Q: What does r2SCAN+rVV10 give for a-Ge44Se34Si22 (remark: a learned potential made the glass)?
A: The density d is 4.39 g cm⁻³.

Q: What does r2SCAN+rVV10 give for amorphous Ta34Zr30Y20Sc16 oxide (remark: a learned potential made the glass)?
A: The volumetric mass density is 6.220 g cm⁻³, the elastic modulus is 109 GPa, the cation coordination number (mean) is 6.24, the bond length averaged over all bonds is 2.118 Å and the E_form is -3.49 eV per atom.

Q: What does r2SCAN+rVV10 give for a-Al0.7Hf0.13Si0.09La0.08O1.45N0.11 (remark: a learned potential made the glass)?
A: The volumetric mass density is 4.410 g cm⁻³, the elastic modulus is 139 GPa, the cation coordination number (mean) is 4.88, the bond length averaged over all bonds is 1.929 Å and the E_form is -3.16 eV per atom.

Task: estimate the r2SCAN+U result for BiFe2SbO6 (Cmc21).
Answer: ρ_calc 6.58 g cm⁻³

Task: estimate the r2SCAN+rVV10 result for sphalerite ZnTe.
Answer: ρ_calc 5.67 g cm⁻³, formation energy with respect to competing phases -365 meV/atom and cohesive energy 2.61 eV per atom
In experiments on it, the density is 5.64 g/cm³ (zincblende) and the cohesive energy is 104.6 kcal/mol.

Q: What does r2SCAN+rVV10 give for a-SiO2-Y2O3-Al2O3 (molar ratio 72.6:17.2:10.2) (remark: a learned potential made the glass)?
A: The density d is 3.30 g cm⁻³.

Task: estimate the r2SCAN meta-GGA result for TiGaZnN3 (No. 4).
Answer: ρ_calc 5.29 g cm⁻³, formation energy with respect to competing phases 19 meV/atom and cohesive energy 4.80 eV per atom

Q: What does r2SCAN meta-GGA give for Mo2ZrO5 (No. 2)?
A: The ρ_calc is 6.62 g cm⁻³, the formation energy with respect to competing phases is 44 meV/atom and the cohesive energy is 6.44 eV per atom.

Q: What does DFT (PBEsol) give for Sc8C3OS4 (No. 166)?
A: The ρ_calc is 3.87 g cm⁻³, the formation energy with respect to competing phases is 15 meV/atom and the DOS(E_F) is 0.23 per eV per atom.

Q: What does r2SCAN meta-GGA give for PtHfSi (No. 216) (uniaxial strain ε = +1% along [001])?
A: The ρ_calc is 11.94 g cm⁻³, the mean nearest-neighbour (NN) spacing is 2.628 Å, the shortest Si nearest-neighbour distance is 2.628 Å, the maximum first-shell Si–neighbour separation r_max is 2.628 Å and the ⟨ε_⊥⟩ is -0.354 %.

Task: estimate the r2SCAN meta-GGA result for ε-NbN.
Answer: ρ_calc 8.25 g cm⁻³, formation energy with respect to competing phases -99 meV/atom, cohesive energy 6.94 eV per atom and DOS(E_F) 0.13 per eV per atom
In experiments on NbN (NaCl type, Fm-3m), the cohesive energy is 7.49 eV per atom. In experiments on NbN (phase not stated), the density is 8470 kg/m³.

Q: What does r2SCAN+rVV10 give for a-Al2O3-MgO-SrO (molar ratio 66.7:23.3:10) (remark: a learned potential made the glass)?
A: The density d is 3.20 g cm⁻³.